Simulation summary

When Co4AgCu3 (space group I4/mmm, No. 139) is calculated with revPBE (remark: another spin order may be lower), the magnetic moment is 6.96 μB per formula unit.
When BaSi2B2O8 (space group Pnma) is calculated with r2SCAN meta-GGA, the magnetic moment is 0.00 μB/formula unit.
We ran r2SCAN meta-GGA on Cs2RbHgF5 (space group Amm2) and found that its total spin moment is 0.00 μB/formula unit.
We ran r2SCAN meta-GGA on Cs2HgSnSe2S2 (space group C2/c, No. 15) and found that its net moment per formula unit is 0.00 μB.
When Mn3Pt2PdNi2 (space group Pmmm, No. 47) is calculated with r2SCAN meta-GGA (remark: another spin order may be lower), the total spin moment is 13.67 μB per formula unit.
We ran r2SCAN meta-GGA on Na2LiRhH4 (space group I4/mmm, No. 139) and found that its net moment per formula unit is 0.00 μB.
We ran r2SCAN meta-GGA on Ca2Pd3Al (space group R-3m, No. 166) and found that its magnetic moment is 0.00 μB/formula unit.
We ran r2SCAN+U on Eu2Cr2O7 (space group C2/m, No. 12) and found that its net magnetic moment is 16.00 μB per formula unit.
When Na2MnN2 (space group Ibam, No. 72) is calculated with r2SCAN meta-GGA, the magnetic moment is 0.00 μB per formula unit.
When Mn5Au (space group P-62m) is calculated with vdW-DF-cx (remark: another spin order may be lower), the total magnetic moment is 18.26 μB per formula unit.
We ran r2SCAN meta-GGA on Li2AgPS4 (space group I-42m) and found that its net magnetic moment is 0.00 μB/formula unit.
We ran DFT (PBE) on CrN (space group P63mc, No. 186) and found that its magnetic moment is 0.09 μB/formula unit.
When Zn2TeSe (space group I-42d) is calculated with HSE06 hybrid DFT, the net magnetic moment is 0.00 μB per formula unit.
We ran r2SCAN meta-GGA on orthorhombic BaCu2Se2 and found that its total magnetic moment per formula unit is 0.00 μB.
When MnFe5Tl4 (space group P4/mmm) is calculated with DFT (PBEsol) (remark: another spin order may be lower), the total spin moment is 13.15 μB/formula unit.
We ran r2SCAN meta-GGA on ilmenite-type MnGeO3 (space group R-3, No. 148) and found that its magnetic moment is 0.00 μB per formula unit.